Simulation summary

Calculations on YNiGe3 (Cmmm, No. 65) with PBEsol yield a unit-cell volume (20 atoms) of 350.5 Å³.
With r2SCAN, we obtain for PtZr2N2 (P-3m1, No. 164) a volume of the conventional unit cell of 75.70 Å³ and a number of formula units Z of 1.
Calculations on PdCo3Ge2Si2 (Pm, No. 6) with PBE yield a conventional cell volume of 106.3 Å³ and a number of formula units Z of 1.
With r2SCAN0, we obtain for CsPbI2Br (Pnma) a volume of the unit cell (Z = 4) of 912.8 Å³ and a volume per atom of 45.64 Å³.
With r2SCAN+rVV10, we obtain for NiAuBi2 (P-3m1, No. 164) a conventional cell volume of 88.32 Å³ and a number of formula units Z of 1.
With r2SCAN+SOC, we obtain for InGa5P3Bi3 (P3m1, No. 156) a volume of the conventional unit cell (Z = 1) of 321.5 Å³ and a volume per atom of 26.79 Å³.
Calculations on CsMn2SbO (I4mm, No. 107) with r2SCAN+rVV10 yield a cell volume of 232.6 Å³ and a number of atoms in the cell of 10.
With PBE, we obtain for HfPtSi (Pnma, No. 62) a cell volume V (Z = 4) of 196.0 Å³ and a volume per atom of 16.34 Å³.
With PET-OMat-S (machine-learned potential), we obtain for CuAlSeS (Cc, No. 9) a unit-cell volume of 325.2 Å³ and a number of formula units Z of 4.
Calculations on BaAuIn (P-6m2) with r2SCAN+rVV10 yield a unit cell volume of 91.75 Å³ and a number of atoms in the cell of 3.
With PET-MAD-S 1.6 (machine-learned potential), we obtain for RbYTe2 (P63/mmc, No. 194) a unit cell volume of 299.9 Å³ and a number of formula units Z of 2.
Calculations on ordered Zn0.25Cd0.75S (P-43m, No. 215) with Stillinger-Weber (force field) yield a unit cell volume of 188.3 Å³ and a number of atoms in the cell of 8.